According to DFT-r2SCAN, NaLi4CuAs2 (R-3m) has a volume of the conventional unit cell (hexagonal axes, Z = 3) of 430.8 Å³ and a volume per atom of 17.95 Å³.
At the DFT-PBEsol level, Cu2Sc2SeSTe2 (C2) shows a cell volume V (16 atoms) of 336.4 Å³.
According to PET-OMat-S (machine-learned potential), FeAl (R-3m) has a unit cell volume (hexagonal axes) of 71.30 Å³ and a number of atoms in the cell of 6.
At the DFT-r2SCAN level, U3Cu4Ge4 (Immm) shows a cell volume V of 398.0 Å³ and a number of formula units Z of 2.
According to PET-MAD-S 1.6 (machine-learned potential), Y3TaO7 (C2221) has a unit cell volume of 584.5 Å³ and a number of formula units Z of 4.
At the DFT-r2SCAN level, Pd2In3 (P-3m1) shows a unit cell volume of 99.80 Å³, a number of atoms in the cell of 5 and a volume per atom of 19.96 Å³.
At the DFT-r2SCAN level, Ag2CaCl4 (C2/m) shows a cell volume (14 atoms) of 362.9 Å³.
At the SevenNet-l3i5+D3(BJ) (machine-learned potential) level, BaCuSeF (P4/nmm) shows a volume of the conventional unit cell (8 atoms) of 161.1 Å³.